DFT results

Ta₃W₂AuSb (space group Cmmm) / DFT (r2SCAN) / total spin moment: 0.00 μB/formula unit
TiMoC₂ (space group P6₃/mmc) / DFT (r2SCAN) / total spin moment: 0.00 μB/formula unit
CoAg (space group R-3m) / DFT (LDA) (remark: another spin order may be lower) / total spin moment: 1.63 μB/formula unit
Sc4NiAs (space group P21/m) / DFT (r2SCAN) / total spin moment: 1.19 μB/formula unit
HgAlSiAs3 (space group C222) / r2SCAN+rVV10 / total spin moment: 0.00 μB/formula unit
TaWO₅(OH) (space group Cm) / r2SCAN+rVV10 / total spin moment: 0.00 μB/formula unit
TlHg₅Cl₁₁ (space group C2/m) / DFT-PBE / total spin moment: 0.00 μB/formula unit
Ga₂OF₄ (space group P-3c1) / DFT (r2SCAN) / total spin moment: 0.00 μB/formula unit
Nb2VC (space group P63/mmc) / DFT (r2SCAN) (remark: another spin order may be lower) / total spin moment: 2.05 μB/formula unit
Cr₅Ir (space group P4/mmm) / DFT-PBEsol / total spin moment: 0.23 μB/formula unit
MgCu2-type ScNi₂ / DFT-PBE / total spin moment: 0.00 μB/formula unit
Ni₂BeAs (space group Pmmn) / DFT-PBE / total spin moment: 0.00 μB/formula unit